DFT results

Crystal & Symmetry & Method & Result \\
\hline
Ti2Mn2Ir2GeSi & P-4m2, no. 115 & r²SCAN & unit cell volume 104.0 Å³; number of formula units Z 1 \\
NaLi5CdBr8 & Immm, no. 71 & SevenNet-l3i5+D3(BJ) (machine-learned potential) & unit cell volume 674.1 Å³; number of atoms in the cell 30 \\
rock-salt CdS & Fm-3m, no. 225 & GGA-PBEsol & unit cell volume 157.2 Å³; number of formula units Z 4; volume per atom 19.65 Å³ \\
As2S3 & P-1, no. 2 & HSE06+D3 & unit cell volume 463.0 Å³; number of atoms in the cell 20; volume per atom 23.15 Å³ \\
Ba2Ta2O7 & Cmcm & r2SCAN+rVV10 & unit cell volume 639.8 Å³; number of atoms in the cell 44; volume per atom 14.54 Å³ \\
GaInO3 & P63/mmc, no. 194 & r²SCAN & unit cell volume (10 atoms) 115.0 Å³ \\
γ-TiAl & - & EAM (force field) & unit cell volume (Z = 1) 34.78 Å³; volume per atom 17.39 Å³ \\
Ti3InAl2 & P4/mmm & PET-OMAD-S (machine-learned potential) & unit cell volume 100.1 Å³; number of formula units Z 1 \\
MnIn & P4/mmm, no. 123 & MACE-MPA-0 (machine-learned potential) & unit cell volume (2 atoms) 35.57 Å³ \\
Heusler Ru2TaGa & Fm-3m & r²SCAN & unit cell volume 232.6 Å³; number of atoms in the cell 16 \\
Ba4TiIrO8 & Cmmm & r²SCAN & unit cell volume (Z = 2) 430.1 Å³ \\
delta-Y2S3 & P21/m, no. 11 & HSE & unit cell volume 713.4 Å³; number of atoms in the cell 30 \\